When Pt3AuZn4 (space group P4/mmm) is calculated with r²SCAN, the enthalpy of formation is -0.5 eV per atom. When Ga2LaP3 (space group Amm2, #38) (non-spin-polarized) is calculated with r2SCAN+rVV10, the enthalpy of formation is -0.8 eV per atom. When AuCu8Ag3O6 (space group C2/m, #12) is calculated with r2SCAN+U, the enthalpy of formation is -0.5 eV per atom. We ran RPA@r2SCAN on SnCaSe2 (space group R-3m, #166) and found that its enthalpy of formation is -1.3 eV per atom. We ran DFT-LDA on KBiS2 (space group P-3m1) and found that its enthalpy of formation is -0.9 eV per atom. We ran r2SCAN+SOC on Pd2Pt4Nb (space group C2/m, #12) and found that its enthalpy of formation is -0.4 eV per atom. We ran RPA@r2SCAN on GaBNP (space group Cmm2, #35) (remark: doubtful: it includes the strain energy of another functional's geometry) and found that its enthalpy of formation is -0.2 eV per atom. We ran r²SCAN on OsWTa3 (space group I4mm, #107) and found that its enthalpy of formation is -0.3 eV per atom. When Y3Co2Sn4 (space group P-6) is calculated with r²SCAN, the enthalpy of formation is -0.5 eV per atom. We ran GGA-PBEsol on TiTaAgAl (space group Pmmm) (remark: doubtful: it relaxed to a cell whose proportions differ from the given one's by over 8%) and found that its enthalpy of formation is -0.1 eV per atom. When AuCuNi6 (space group P2/m, #10) (1/1 superlattice) is calculated with DFT-LDA (remark: doubtful: it includes the strain energy of another functional's geometry), the enthalpy of formation is 0.1 eV per atom. We ran r2SCAN+rVV10 on HgRb2Se (space group Fm-3m, #225) and found that its enthalpy of formation is -0.9 eV per atom. When Al2Ga2La (space group I4/mmm, #139) is calculated with r²SCAN, the enthalpy of formation is -0.6 eV per atom. We ran r²SCAN on SnPdSr (space group P-62m, #189) and found that its enthalpy of formation is -0.8 eV per atom. When Zr2Cu4Se3S3 (space group Cm, #8) is calculated with vdW-DF-cx (remark: doubtful: it includes the strain energy of another functional's geometry), the enthalpy of formation is -0.9 eV per atom. When ZrFeAl (space group Amm2) is calculated with r²SCAN, the enthalpy of formation is -0.4 eV per atom. We ran HSE on Sn3Si4Ge2C3 (space group Cm, #8) and found that its enthalpy of formation is 0.5 eV per atom. We ran r²SCAN on RbBeH3 (space group P21/c) and found that its enthalpy of formation is -0.3 eV per atom. When NbCs2F4 (space group I4/mmm, #139) is calculated with GGA-PBEsol, the enthalpy of formation is -2.3 eV per atom. When Ga3CuMg3 (space group C2/m, #12) is calculated with r²SCAN, the enthalpy of formation is -0.2 eV per atom. When Nb4C3O2 (space group P-3m1) is calculated with r²SCAN, the enthalpy of formation is -1.2 eV per atom. We ran r²SCAN on CuLu2La (space group P4mm, #99) and found that its enthalpy of formation is 0.0 eV per atom. When PbFeSr2O6 (space group I4/m, #87) is calculated with GGA-PBEsol (remark: not the ground state), the enthalpy of formation is -1.9 eV per atom. We ran r²SCAN on Zn9Au3Y2 (space group Cmcm, #63) and found that its enthalpy of formation is -0.4 eV per atom. We ran GGA-PBEsol on Ga2InAsSb2 (space group Cm, #8) and found that its enthalpy of formation is -0.1 eV per atom. When Cr3CN (space group Cmcm, #63) is calculated with GGA-PBEsol, the enthalpy of formation is -0.4 eV per atom. We ran r2SCAN+rVV10 on BiSbS3 (space group Pnma, #62) and found that its enthalpy of formation is -0.4 eV per atom. We ran BEEF-vdW on ScCuAu (space group Cmcm) and found that its enthalpy of formation is -0.5 eV per atom. We ran DFT-LDA on LaCaSe2 (space group P4/mmm, #123) and found that its enthalpy of formation is -2.0 eV per atom. We ran r²SCAN on MnNaK2H6 (space group Fm-3m, #225) and found that its enthalpy of formation is -0.2 eV per atom. We ran r²SCAN on Al2Sr3Ge4 (space group C2/m, #12) and found that its enthalpy of formation is -0.6 eV per atom. We ran GGA-PBEsol on OsP (space group Pnma, #62) and found that its enthalpy of formation is -0.2 eV per atom.